crystal  space group  system  theory  remark  result
W3NbTe6Se2  Pmm2, #25  -  r2SCAN+rVV10  -  average interband ε₂ between 800 and 2500 nm 1.7
Ru2YbGe2  I4/mmm, #139  neutral V_{Yb}, 25-atom supercell, referenced to the pure elements  OFR2  doubtful: it includes the strain energy of another functional's geometry  E_f 4.4 eV
In2AuMg2  I4/mmm, #139  -  DFT-r2SCAN  -  interband contribution to ε2 at 0.5 eV 98; interband contribution to ε2 at 0.75 eV 62; interband contribution to ε2 at 1 eV 44; interband contribution to ε2 at 1.25 eV 44; interband contribution to ε2 at 1.5 eV 35; interband contribution to ε2 at 2 eV 12
IrTaO4  P-421m  -  DFT-r2SCAN  -  volume 11 Å^3/atom
ScGe4Te2  R-3m, #166  -  DFT-r2SCAN  -  magnetic moment 0.0 μB per atom
Al2CuAuTe4  I-42m, #121  -  PET-OMAD-S+D3(BJ) (machine-learned potential)  without LO-TO splitting  top zone-centre optical mode 343 cm-1
Ta2AlTiO8  I-4, #82  with the lattice vectors of YAlTa2O8  DFT-HSE06  -  maximum local spin moment 0.875 Bohr magnetons
NiCo3Y4  Pmm2, #25  -  DFT-r2SCAN  -  Y 4d projected DOS at the Fermi level (states/eV per Y atom) 0.38; Co 3d projected DOS at the Fermi level (states/eV per Co atom) 0.34; Ni 3d projected DOS at the Fermi level (states/eV per Ni atom) 0.27
MoCrNa2O4  P2/m, #10  -  r2SCAN+U  -  Cr 3d orbital occupancy per atom 4.1; occupied Cr 3d band centre relative to the VBM -2.58 eV; Mo 4d orbital occupancy per atom 4.1; occupied Mo 4d band centre relative to the VBM -2.75 eV; O 2p orbital occupancy per atom 5.1; occupied O 2p band centre relative to the VBM -3.69 eV
Ni2Ag4F9  C2/c, #15  -  r2SCAN+U  elastically unstable  mass per unit volume 5.68 g cm⁻³
NpNa2S3  C2/m, #12  -  DFT-r2SCAN  -  ΔEf -1.7 eV/atom
Cd2Ge2P3Sb  C2  -  SCAN  doubtful: it includes the strain energy of another functional's geometry  ΔEf -0.1 eV/atom
AlGa4In3Sr2  P-4m2, #115  -  DFT-r2SCAN  -  CIELAB lightness L* 81; CIELAB a* (+ red, − green) 3; b* value -3; C* (CIELAB color) 4
YLa2SbO7  Imma, #74  hole transport  HSE06 + SOC  -  Seebeck coefficient at 600 K and a carrier concentration of 1e+18 cm⁻³ 649 μV/K; Seebeck coefficient at 600 K and a carrier concentration of 1e+19 cm⁻³ 451 μV/K; Seebeck coefficient at 600 K and a carrier concentration of 1e+20 cm⁻³ 257 μV/K; Seebeck coefficient at 600 K and a carrier concentration of 1e+21 cm⁻³ 87 μV/K
AlGaAg6  P4/mmm, #123  -  DFT-r2SCAN  -  average interband ε₂ between 800 and 2500 nm 23
ZrHfO4  Pc, #7  Si_{Hf}-Ta_{Hf} pair, chemically ordered alloy  DFT-r2SCAN  some electrons of Si_Hf–Ta_Hf(-2) may be the host's own; some electrons of Si_Hf–Ta_Hf(-4) may be the host's own; Si_Hf–Ta_Hf(-4) may not be converged  (-2/-4) transition level above the valence band 4.49 eV